First-principles data

compound  space group  case  theory  remark  result  measured
TiBa2Si2O8  P4bm  -  r²SCAN  -  highest polar longitudinal frequency 1093 cm-1  -
SrNaAs  P-62m  -  r2SCAN+rVV10  -  shear modulus 30 GPa; Young's modulus 72 GPa  -
CuPt-ordered Ga0.5Al0.5As  -  -  r²SCAN  -  mean phonon frequency (Ga) 174 cm-1; mean phonon frequency (Al) 306 cm-1; mean phonon frequency (As) 182 cm-1  -
zinc-blende GaN  F-43m  +2.4% biaxial strain in the (110) plane, other dimensions held  r²SCAN  -  lowest optical phonon at the zone centre (negative if imaginary) 496.0 cm⁻¹; mean electronic relative permittivity 5.773; long-wavelength refractive index (mean over directions) 2.403  unstrained GaN (zinc blende, F-43m): electronic permittivity = 5.35 (single crystal, 300 K); unstrained GaN (zincblende, F-43m): refractive index = 2.3 (at 1550 nm)
Sc2SrO4  Cmcm  at 600 K  r²SCAN  -  lattice thermal conductivity 4.3 W/(m K); isotopically pure lattice thermal conductivity 4.3 W/(m K); lattice thermal conductivity in 100 nm grains 3.5 W/(m K); lattice thermal diffusivity 1.4 mm²/s; isochoric heat capacity 3.10 MJ/(m³ K); heat capacity weighted anharmonic linewidth percent of frequency 4.5  -
AgYFr2Cl6  Fm-3m  -  HSE06  -  computed least direct gap 5.76 eV; computed band gap with spin-orbit coupling 5.27 eV; computed least direct gap with spin-orbit coupling 5.71 eV  -
WSi2N4 on GaTe  -  -  r2SCAN+rVV10 with HSE06 band edges  -  electron barrier from the lower sheet into the upper 0.540 eV  -
Zn3Hg2Cd3S8  P3m1  -1% uniaxial strain along [0001]  r²SCAN  -  mean transverse strain 0.337 %  -
NiPt3O8  P-3m1  -  HSE06  -  computed band gap 2.02 eV  -
Ti4Ba2O9F2  C2/m  hydrogen at an interstitial site (H_i), in the growth that favours it most  r2SCAN with HSE06 band edges  further charges may be stable  formation energy with Fermi level at valence band top (charge +1) -2.15 eV; formation energy with Fermi level at valence band top (charge -1) 6.14 eV  -
Al2Au2SeS3  C2  -  PBEsol+D3  -  volume 20.0 Å³/atom  -
ScGaCs2O4  P2/m  -  vdW-DF3-opt1  -  mean electron effective mass 0.46 m_e  -
SrI2  R-3m  sheet, 1 layer  LDA  -  mean electron effective mass 0.57 m_e  -
full-Heusler NbFe2Al  Fm-3m  -2% biaxial strain in the (110) plane  HSE06  -  density 7.933 g/cm³; mean distance to the nearest neighbour 2.480 Å; shortest distance from Nb to its first shell of neighbours 2.482 Å; longest distance from Nb to its first shell of neighbours 2.531 Å; strain normal to the (110) plane 1.048 %  -
FeSc2Si2 (001) surface  C2/m  Sc-terminated, with Si beneath  r²SCAN  -  surface energy 1.51 J/m2  -
Ir4Ni5W  P-1  -  r²SCAN  -  sizes of spin moments (with spin-orbit coupling, Ir) 0.16 μB; net spin moment (with spin-orbit coupling) 2.18 μB per formula unit  -
C3H14Cl5N  Cc  -  r2SCAN+rVV10  -  formation energy -0.44 eV/atom  -
Zr2SnSrO6  R3  -  SCAN  -  hole mass (harmonic mean over directions) 1.261 m_e  -
BiAlGa  P21/m  -  r²SCAN  -  states at Fermi level with spin-orbit coupling 0.40 per eV per atom  -
VFeRuAl  F-43m  99Ru Mössbauer spectrum  r²SCAN  -  isomer shift against Ru metal (Ru) -0.05 mm/s; quadrupole coupling (Ru) 0.00 mm/s  -
Ga3AuHf2  Cm  -  r²SCAN  -  elastic constant (C11) 191 GPa; elastic constant (C12) 124 GPa; elastic constant (C13) 69.3 GPa; elastic constant (C22) 182 GPa; elastic constant (C23) 136 GPa; elastic constant (C33) 201 GPa  -
SnSc4AsSe2  P2/m  -  r²SCAN  -  permittivity at 633 nm (ε1) 4.4; permittivity at 633 nm (ε2) 12  -
Al7BN8  Cm  beryllium substituting for boron (BeB)  r2SCAN with HSE06 band edges  further charges may be stable  unpaired electrons (charge 0) 1; unpaired electrons (charge -1) 0.00  -
MgY2Te4  C2/m  -  HSE06 + spin-orbit coupling  -  undoped Seebeck coefficient (900 K) -36 μV/K  -